Computed values

Cl1 Cr1 O1 (space group Pmmn), for T = 600 K by r²SCAN+U+rVV10 → cubic-to-harmonic force ratio in percent at classical thermal displacements 20, percentage contribution of four-phonon processes to the scattering of heat-carrying phonons 20, percentage contribution of tunneling to thermal conductivity 1
SmMnSbO (space group P4/nmm), at 600 K by r2SCAN → cubic-to-harmonic force ratio in percent at classical thermal displacements 26, percentage contribution of four-phonon processes to the scattering of heat-carrying phonons 14, percentage contribution of tunneling to thermal conductivity 4
δ′-Ti2N (space group I41/amd), at 600 K by r2SCAN → cubic-to-harmonic force ratio in percent at classical thermal displacements 17, percentage contribution of four-phonon processes to the scattering of heat-carrying phonons 5, percentage contribution of tunneling to thermal conductivity 1
Ca3Mn2Ge3O12 garnet (space group I4_1/a), for T = 600 K by r²SCAN+U → cubic-to-harmonic force ratio in percent at classical thermal displacements 23, percentage contribution of four-phonon processes to the scattering of heat-carrying phonons 8, percentage contribution of tunneling to thermal conductivity 53
ScGaAl2O6 (space group C2/c), at 300 K by r2SCAN → cubic-to-harmonic force ratio in percent at classical thermal displacements 14, percentage contribution of four-phonon processes to the scattering of heat-carrying phonons 7, percentage contribution of tunneling to thermal conductivity 6
alpha-PrB3O6, for T = 300 K by r2SCAN → cubic-to-harmonic force ratio in percent at classical thermal displacements 12, percentage contribution of four-phonon processes to the scattering of heat-carrying phonons 10, percentage contribution of tunneling to thermal conductivity 7
Ba2RhO3F (space group P4/nmm), at 300 K by r2SCAN → cubic-to-harmonic force ratio in percent at classical thermal displacements 20, percentage contribution of four-phonon processes to the scattering of heat-carrying phonons 12, percentage contribution of tunneling to thermal conductivity 8
Co3 Ni1 Si8 (space group Pm-3m), for T = 600 K by r2SCAN → cubic-to-harmonic force ratio in percent at classical thermal displacements 22, percentage contribution of four-phonon processes to the scattering of heat-carrying phonons 9, percentage contribution of tunneling to thermal conductivity 5
Ag6 Ge1 O8 Se1 (space group I4_1/amd), for T = 300 K by r2SCAN → cubic-to-harmonic force ratio in percent at classical thermal displacements 19, percentage contribution of four-phonon processes to the scattering of heat-carrying phonons 20, percentage contribution of tunneling to thermal conductivity 36